| compound | space group | system | functional | remark | result |
|---|---|---|---|---|---|
| AgNiIr2Co2 | Amm2, #38 | - | PBEsol | - | magnetization M 0.68 μB per atom |
| Zr2PON | P63mc, #186 | - | r²SCAN+rVV10 | - | magnetization M 0.00 μB per atom |
| wurtzite gallium mononitride | - | tin dopant on a gallium site (SnGa), growth conditions most conducive to defect formation | r²SCAN with HSE06 band edges | further charges may be stable | formation energy (E_F = E_g/2) 1.31 eV |
| CeRbTeCl2 | Cmcm, #63 | - | r²SCAN+rVV10 shifted to the HSE06 gap | - | calculated blueshift of the absorption onset from the bandgap 1.15 eV; lowest photon energy with direct absorption coefficient α_dir ≥ 10 μm⁻¹ 3.78 eV; direct-transition absorption coefficient α(589 nm) 0.056 per μm; ideal solar cell efficiency for a 0.5 μm thick absorber with direct absorption only 3.7 % |
| Ag2SnTeS2 | Cmc21 | - | r²SCAN+rVV10 and r²SCAN | - | isotropic average of the electronic dielectric tensor 9.03 |
| Fe2Sb | P4/nmm | - | HSE06 | - | calculated VBM–CBM gap 0.00 eV |
| PtAsP | P21/c, #14 | - | r2SCAN | - | interband ε_2 at 3 eV 22; interband ε_2 at 5 eV 10 |
| CoCs3Cl5 | I4/mcm, #140 | - | r²SCAN+U+rVV10 and HSE06 | - | maximum polar-mode LO frequency ω_LO 332 cm⁻¹ |